According to r2SCAN+rVV10, C22H24CdCl2N8O2S2 in P-1 has a volume of 10.1 Å³/atom. According to HSEsol, NaSrZnBi in F-43m has a volume of 29.0 Å³/atom.